First-principles data

LAK gives Mg5In (R32) a unit cell volume (hexagonal axes) of 406.5 Å³ and a number of atoms in the cell of 18.
mBEEF predicts that alpha-GaAgO₂ has a unit cell volume (hexagonal axes) of 145.9 Å³, a number of formula units Z of 3 and a volume per atom of 12.16 Å³.
HISS predicts that nickel monoxide (P4₂/mmc) has a unit cell volume of 38.50 Å³ and a number of atoms in the cell of 4.
r2SCAN meta-GGA predicts that Lu₃B₁₆ (Amm2) has a cell volume of 388.4 Å³, a number of formula units Z of 2 and a volume per atom of 10.22 Å³.
GGA-PBEsol gives AgCu₃As₄S₄ (Pm) a cell volume of 238.6 Å³, a number of formula units Z of 1 and a volume per atom of 19.88 Å³.
r2SCAN meta-GGA predicts that ordered K₀.₇₅Na₀.₂₅Cl (Cmmm) has a volume of the conventional unit cell of 462.5 Å³ and a number of atoms in the cell of 16.
r2SCAN meta-GGA predicts that NaBeSb (P6₃/mmc) has a conventional cell volume (Z = 2) of 138.4 Å³.
SevenNet-0 (machine-learned potential) gives NaPt₃Al (P6/mmm) a volume of the conventional unit cell (Z = 2) of 175.1 Å³ and a volume per atom of 17.51 Å³.